DFT (PBEsol) run on Ba2 O7 Ta2 [Imma], shear strain of +1.2% between the [001] and [010] directions finished: lowest optical-branch frequency at the BZ center (negative for an imaginary mode) = -29.07 cm⁻¹, ε∞ (isotropic average) = 4.997, long-wavelength refractive index n∞ averaged over polarisation directions = 2.236
r2SCAN meta-GGA run on cubic BaZrO3 [Pm-3m], +3% shear strain between [110] and [001] finished: lowest optical-branch frequency at the BZ center (negative for an imaginary mode) = 91.94 cm⁻¹, ε∞ (isotropic average) = 4.487, long-wavelength refractive index n∞ averaged over polarisation directions = 2.118 [expt.: unstrained BaZrO3 (Pm-3m): electronic permittivity 4]
MACE-MPA-0 (machine-learned potential) run on Co1 Cu3 Sc4 [Pmm2] finished: lowest optical-branch frequency at the BZ center (negative for an imaginary mode) = 37.76 cm⁻¹
HSE06+D3(BJ) run on Ca2 Ir1 Ni1 [R3m] (remark: doubtful: the run may have ended in a false, metastable or unconverged electronic or spin state) finished: lowest optical-branch frequency at the BZ center (negative for an imaginary mode) = 15.17 cm⁻¹
r2SCAN meta-GGA run on Al1 Co3 Ti2 [R3̄m] finished: lowest optical-branch frequency at the BZ center (negative for an imaginary mode) = 66.72 cm⁻¹
DFT (PBEsol) run on MgTe [F-43m], +2% uniaxial strain along [001], other dimensions held finished: lowest optical-branch frequency at the BZ center (negative for an imaginary mode) = 230.4 cm⁻¹, ε∞ (isotropic average) = 5.583, long-wavelength refractive index n∞ averaged over polarisation directions = 2.363, birefringence (ne − no) = 0.007
MACE-MPA-0 (machine-learned potential) run on Pb4 Se2 Te3 Zn1 [I4̄m2], lattice parameters set to ZnHg₄Se₂Te₃ values finished: lowest optical-branch frequency at the BZ center (negative for an imaginary mode) = -53.05 cm⁻¹
DFT (PBEsol) run on LiCdBO3 [P-1] finished: lowest optical-branch frequency at the BZ center (negative for an imaginary mode) = 69.08 cm⁻¹, ε∞ (isotropic average) = 3.372, long-wavelength refractive index n∞ averaged over polarisation directions = 1.836